{"formula": "tetragonal AgBa5Si2", "sg": "I4/mcm", "xc": "DFT-r2SCAN", "number of electrons per f.u. not assigned to any atom": 0.10}